a thermal average over PBEsol's bands (fitted to HSE06's, with spin-orbit coupling) predicts that Ba3Ag2S4 (C2/m) has a conductivity effective mass of holes from the HSE06 band structure of 1.215 m0.

r²SCAN+SOC predicts that p-type transport in Mg3MoO6 (R3) has a thermopower at 900 K for a doping level of 1e+18 cm⁻³ of 871 μV K⁻¹, a thermopower at 900 K for a doping level of 1e+19 cm⁻³ of 673 μV K⁻¹, a thermopower at 900 K for a doping level of 1e+20 cm⁻³ of 475 μV K⁻¹ and a thermopower at 900 K for a doping level of 1e+21 cm⁻³ of 278 μV K⁻¹.

r2SCAN gives Ca2Fe3IrGe4 (P1) a K0 of 94 GPa.

r2SCAN gives germanium nitride (I-43d) (at 300 K) a lattice thermal conductivity without isotope scattering of 97 W/m·K, a CV per unit volume of 2.42 MJ/(m³ K), a specific-heat-weighted anharmonic phonon linewidth in percent of frequency of 0.18 and a 3rd-order/2nd-order force ratio in percent for thermal displacements with classical statistics of 12.

HSE06 gives Tl2MnTe2 (Ibam) a theoretical bandgap energy of 1.65 eV.

r²SCAN+rVV10 predicts that SrSnSb (Cmcm) has an unscreened Drude ħω_p of 3.45 eV, an unscreened plasma energy (minimum over polarisation directions) of 2.65 eV, a lowest plasmon excitation energy of 12.63 eV, a fraction of incident sunlight absorbed by an opaque specimen of 55 %, a visible transmittance T_vis at a film thickness of 10 nm of 36 % and a hyperbolic spectral bandwidth Δ(ħω) of 0.35 eV.

r2SCAN gives a defect pair of a C dopant on an O site and a Fe dopant on a Ga site in β-gallium(III) oxide (C2/m) (remark: the host may rearrange around C_O–Fe_Ga(+5); C_O–Fe_Ga(+5) may not be converged) a complex binding energy for (C_O-Fe_Ga)⁵⁺ formed from C_O⁴⁺ + Fe_Ga¹⁺ (> 0 is attractive) of 0.11 eV.

r2SCAN predicts that Al7BN8 (Cm) has a conduction band edge slope dE_c/dT at 300 K with fixed lattice parameters of -0.23 meV/K, a ZPR_c at fixed lattice constants of -205 meV and a phonon-induced CBM shift at T = 300 K in a fixed cell of -234 meV.

r2SCAN predicts that 1H-CaAlSi (P-6m2) has a visible transmittance T_vis at a film thickness of 10 nm of 43 %, a hyperbolic spectral bandwidth Δ(ħω) of 0.14 eV and a mean imaginary part of the interband dielectric function from 800 to 2500 nm of 8.4.

MEAM (force field) predicts that the (101) surface of Ni5Cu (P4/mmm) (7.2 Å film) has a surface energy σ of 1.85 J m-2.

HSE06 gives C22H34Co2N2O20 (P-1) a theoretical bandgap energy of 3.75 eV.

PBEsol gives the (010) surface of Zr2VN3 (Immm) (4.5 Å film) an average nearest-neighbor distance ⟨dNN⟩ of 2.139 Å, a distance between the top and bottom atomic planes of the slab of 2.659 Å and a shortest interatomic distance of 2.118 Å.